r2SCAN+rVV10 predicts that AgScP<sub>2</sub>Se<sub>6</sub> (P-31c) has a crystallographic density D<sub>x</sub> of 4.71 g/cc, an E<sub>compound</sub> − E<sub>competing</sub> phases of -55 meV per atom and a crystal binding energy relative to isolated atoms of 3.70 eV/atom. PBE predicts that orthorhombic SrSnO3 (Pnma) has a crystallographic density D<sub>x</sub> of 6.15 g/cc, an E<sub>compound</sub> − E<sub>competing</sub> phases of -10 meV per atom and a crystal binding energy relative to isolated atoms of 5.03 eV/atom. In experiments on SrSnO3 (Pnma), the density is 6.434 g/cm³ (perovskite, from unit-cell volume).